Computed values

formula; symmetry; functional; remark; total magnetic moment [μB per formula unit]
RuTiBa2O6; Pmm2, #25; HSE; another spin order may be lower; 2.0
I-MoCu2S4; I-42m, #121; r2SCAN+D4; -; 0.00
Cs3YIr2Te6; C2/m; r²SCAN; -; 0.00
FeLi2C; P6/mmm, #191; r²SCAN; -; 0.00
BaBiI; I4/mmm; r2SCAN+rVV10; -; 0.00
Co5Ti; Cmmm, #65; r2SCAN+rVV10; doubtful; 6.89
SnNi4SiO8; F-43m, #216; TM; another spin order may be lower; 8.00
BaMnSO; P21/m; LDA+U; -; 0.00
Os4MoW3; Pmm2, #25; r²SCAN; -; 0.00
Ni2FeNb; I4/mmm, #139; r²SCAN; -; 2.2
Ru3Nb2Ca; P4/mmm, #123; r²SCAN; -; 0.00
SnCoIrMn; F-43m, #216; WC; -; 5.01
Pd2BaSe3; P212121, #19; r²SCAN; -; 0.00
Dy12Pb4B3C; Im-3m; r²SCAN; 4f moments left out; 0.00
Sc2Ba2O5; Pbam, #55; r2SCAN+rVV10; -; 0.00
InNdCa; P63/mmc, #194; r²SCAN; 4f moments left out; 0.00
alpha-spodumene (AlLiSi2O6); -; r²SCAN; -; 0.00
OsV3B4; Pmm2, #25; GGA-PBE; -; 0.00
WMnAu4O6; P-1, #2; PBE+U; another spin order may be lower; 2.62
Eu4SrO5; I4/m, #87; r²SCAN; -; 27.97
Cs4B6Sb11; C2/m, #12; HSE; -; 0.00
alpha-CoI2; -; r2SCAN+U+rVV10; in its own antiferromagnetic order; 0.00
Mn2LiBO4; Pc, #7; r²SCAN; -; 0.00
InPbTe; R-3m, #166; optB86b-vdW; -; 0.00
GeIr2O5; Cc, #9; r²SCAN; -; 0.04
KDySe2; R-3m; HSE; 4f moments left out; 0.00
Rh3ZrB; Pm-3m, #221; r²SCAN; -; 0.00
L12 Ni3Cr; -; r²SCAN; -; 2.21
Hf2Si2SeS; P4mm, #99; r²SCAN; -; 0.00
GaCo4Fe3; P4/mmm, #123; mBEEF; -; 14.97
TlCo22C6; Fm-3m, #225; GGA-PBE; another spin order may be lower; 25.61
V3CAs; Cmcm; GGA-PBEsol; -; 0.00